Simulation summary

r²SCAN run on CdPb3SSe3 in Imm2, Imm2 chemical order, 50% hetero-pairs finished: formation energy from the elements = -0.64 eV per atom
r²SCAN run on Mg3Pd12Sb in P4/mmm finished: CIELAB lightness = 82, CIE 1976 a* coordinate = 1, b* value = -1, CIE 1976 a,b chroma = 1
r²SCAN run on MnFe3 in I4/mmm finished: volume per atom = 12.3 Å3/atom
HSE06+D3 run on CuC2N3 in Cmcm, ε = +2% along [001], all other strain components zero finished: calculated VBM–CBM gap = 3.88 eV
r²SCAN run on CdHg2Cu2Te5 in R3m finished: calculated density = 6.902 g/cc, mean NN distance = 2.680 Å, unit-cell parameter a = 4.403 Å, unit cell dimension c = 54.97 Å, ⟨d⟩ from the Cu site to its 4 NNs = 2.605 Å
r²SCAN+rVV10 with HSE06 band edges run on In8As7P in F-43m, As on P's site, in the growth that favours it most finished: E_form (EF at midgap) = -0.05 eV
r²SCAN+rVV10 with HSE06 band edges run on BiTeI in P2_1/m, praseodymium-on-bismuth substitution (Pr_Bi), equilibrated with the crystal's decomposition phases finished: E_form (EF at midgap) = 0.72 eV
HSE03 run on Sr10N4SeS3 in P1, (010) biaxial strain, ε = -3% finished: conduction-band effective mass = 0.31 mₑ
r²SCAN run on V4Mn5Ru in P4/mmm finished: bulk modulus B = 110 GPa
r²SCAN run on La2GaSn in Amm2 finished: bulk modulus B = 57 GPa
r²SCAN run on BaPbTc2O8 in C2/m finished: net spin moment = 0.00 μB per atom
r²SCAN+rVV10 with HSE06 band edges run on Cd3TeS2 in Fdd2, cobalt-on-cadmium substitution (Co_Cd), Wyckoff position 16b at (0.02, 0.08, 0.51), most favourable chemical potential limit for the defect (remark: further charges may be stable) finished: energy of formation for net charge +2 with the electron chemical potential at the VBM = 0.96 eV, energy of formation for net charge +1 with the electron chemical potential at the VBM = 0.30 eV, energy of formation for net charge 0 with the electron chemical potential at the VBM = 0.27 eV, energy of formation for net charge -1 with the electron chemical potential at the VBM = 2.19 eV
r²SCAN run on Hf2CoAl3 in P6_3/mmc finished: principal component of the electric field gradient at the hafnium site = 0.67 ×10²¹ V/m², EFG asymmetry parameter η at the Hf site = 0.00, magnitude of e²qQ/h at the Hf site = 54.4 MHz, highest nuclear quadrupole resonance frequency of hafnium = 11.7 MHz, principal component of the electric field gradient at the cobalt site = 2.67 ×10²¹ V/m², EFG asymmetry parameter η at the Co site = 0.00
r²SCAN run on BaPd2Au in R-3m finished: maximum ρλ over the transport axes = 39.3 ×10⁻¹⁶ Ω m²
LDA run on FeRh2Ge in I4/mmm, FM configuration finished: volume per atom = 12.8 Å3/atom
r²SCAN + SOC run on Au2SbS2 in C2/m (remark: The undoped crystal's own electrons and holes change the coefficient by 10 μV/K or more up to 10¹⁸ per cm³ at 600 K and up to 10¹⁹ at 900 K, and the second set's often at heavier doping and lower temperature too. Those values, of which some even have their sign reversed, hang on the gap, and on giving electrons and holes the same relaxation time. r2SCAN usually makes a gap too narrow. HSE06 gives these bands a gap of 1.18 eV) finished: Seebeck coefficient α at 600 K without doping = -440 uV/K, Seebeck coefficient α at 900 K without doping = -326 uV/K